orthorhombic BaCu2Al3 [Cmcm] | DFT (r2SCAN) | C11: 131 GPa | C12: 46.2 GPa | C13: 31.6 GPa | C22: 134 GPa | C23: 46.7 GPa | C33: 163 GPa
BaSc2(P2O7)2 [P-1] | DFT (r2SCAN) | C24: 4.1 GPa | C25: 4.1 GPa | C26: -15.8 GPa | C34: -1.1 GPa | C35: 3.7 GPa | C36: -3.0 GPa
tetragonal Sr2MnTiO6 [P4/mmm] | r2SCAN+U | C11: 350 GPa | C12: 107 GPa | C13: 106 GPa | C33: 350 GPa | C44: 128 GPa | C66: 128 GPa
tetragonal Ta4Ir5Sb5 [I-4] | DFT (r2SCAN) | C16: -10.8 GPa
orthorhombic LaYNi2Ge4 [Amm2] | DFT (r2SCAN) | C11: 165 GPa | C12: 64.0 GPa | C13: 91.8 GPa | C22: 151 GPa | C23: 74.2 GPa | C33: 175 GPa
orthorhombic Ni3Ge2 [Cmcm] | DFT (r2SCAN) | C44: 96.9 GPa | C55: 97.0 GPa | C66: 61.1 GPa
triclinic C32H32N2 [P-1] | r2SCAN+rVV10 | C44: 7.8 GPa | C55: 6.9 GPa | C66: 5.0 GPa | C14: 1.5 GPa | C15: 0.1 GPa | C16: 0.2 GPa
monoclinic TiRhAu4 [Cm] | DFT (r2SCAN) | C11: 205 GPa | C12: 120 GPa | C13: 122 GPa | C22: 218 GPa | C23: 100 GPa | C33: 212 GPa
ScTaNb4 [P-1] | DFT (r2SCAN) | C45: 2.3 GPa | C46: -0.8 GPa | C56: -9.6 GPa
tetragonal HfNb2In [P4/mmm] | DFT (r2SCAN) (remark: elastically unstable) | C11: 148 GPa | C12: 192 GPa | C13: 91.5 GPa | C33: 231 GPa | C44: 66.0 GPa | C66: 118 GPa
tetragonal Ti2Ge [I4/mmm] | DFT (r2SCAN) | C11: 166 GPa | C12: 124 GPa | C13: 76.8 GPa | C33: 294 GPa | C44: 79.5 GPa | C66: 113 GPa
monoclinic MgSn2Se4 [C2] | r2SCAN+rVV10 | C46: -0.8 GPa
orthorhombic Sr4N2S [Cmcm] | DFT (r2SCAN) | C11: 115 GPa | C12: 27.3 GPa | C13: 30.4 GPa | C22: 101 GPa | C23: 43.0 GPa | C33: 90.5 GPa
Zn2GeSiN4 [P21] | DFT (r2SCAN) | C11: 362 GPa | C12: 93.6 GPa | C13: 138 GPa | C22: 413 GPa | C23: 105 GPa | C33: 348 GPa
monoclinic CrVSe4 [P2/m] | r2SCAN+rVV10 | C11: 102 GPa | C12: 29.4 GPa | C13: 13.1 GPa | C22: 105 GPa | C23: 13.5 GPa | C33: 41.8 GPa
monoclinic Hf2Mo2C3 [C2/m] | DFT (r2SCAN) | C46: -14.0 GPa
tetragonal Pd4CuGaAs [P4/mmm] | DFT (r2SCAN) | C11: 205 GPa | C12: 131 GPa | C13: 147 GPa | C33: 174 GPa | C44: 57.1 GPa | C66: 59.4 GPa
monoclinic C26H39Cl2N2O4Y [C2] | r2SCAN+rVV10 | C46: -1.1 GPa
monoclinic La7RuPt4 [Cm] | DFT (r2SCAN) | C44: 6.7 GPa | C55: 16.3 GPa | C66: 24.5 GPa | C15: 1.6 GPa | C25: 3.1 GPa | C35: 4.5 GPa
rhombohedral Ba2PI [R-3m] | r2SCAN+rVV10 | C11: 53.8 GPa | C12: 16.8 GPa | C13: 20.5 GPa | C33: 43.5 GPa | C44: 19.7 GPa | C14: 7.8 GPa
CuMg2InS4 [I-42m] | DFT (r2SCAN) | C11: 82.8 GPa | C12: 58.0 GPa | C13: 56.6 GPa | C33: 83.9 GPa | C44: 33.5 GPa | C66: 35.0 GPa
Mg2CoRuSb2 [Ibam] | DFT (r2SCAN) | C11: 174 GPa | C12: 52.1 GPa | C13: 47.2 GPa | C22: 160 GPa | C23: 48.5 GPa | C33: 169 GPa
rhombohedral LaAgO2 [R-3m] | DFT (r2SCAN) | C11: 151 GPa | C12: 63.5 GPa | C13: 69.7 GPa | C33: 191 GPa | C44: 7.6 GPa | C14: -1.8 GPa
Ba2RhPtGa6 [R-3m] | DFT (r2SCAN) | C11: 134 GPa | C12: 54.1 GPa | C13: 48.1 GPa | C33: 137 GPa | C44: 48.4 GPa | C14: -19.7 GPa
orthorhombic SrLu2O4 [Pnma] | DFT (r2SCAN) | C11: 206 GPa | C12: 73.3 GPa | C13: 75.1 GPa | C22: 301 GPa | C23: 90.8 GPa | C33: 252 GPa
monoclinic Ag3In2Sn2 [C2/m] | DFT (r2SCAN) | C44: 12.4 GPa | C55: 12.9 GPa | C66: 13.6 GPa | C15: -12.1 GPa | C25: -1.2 GPa | C35: -9.4 GPa
SrPdCr2O8 [P-3] | DFT (r2SCAN) | C11: 37.9 GPa | C12: -9.2 GPa | C13: 27.9 GPa | C33: 82.8 GPa | C44: 31.9 GPa | C14: 14.7 GPa
hexagonal TmNi2Al3 [P6/mmm] | DFT (r2SCAN) | C11: 224 GPa | C12: 77.2 GPa | C13: 68.9 GPa | C33: 269 GPa | C44: 84.3 GPa
orthorhombic Na2W2O7 [Cmc2_1] | DFT (r2SCAN) | C44: 15.4 GPa | C55: 68.9 GPa | C66: 47.2 GPa
orthorhombic Sc2Pd5Ga [Pbam] | DFT (r2SCAN) | C44: 32.1 GPa | C55: 29.4 GPa | C66: 28.4 GPa
monoclinic NiV2Se4 [C2/m] | DFT (r2SCAN) | C46: 3.2 GPa
monoclinic Ba3Pd2Sn4 [C2/m] | DFT (r2SCAN) | C46: 0.8 GPa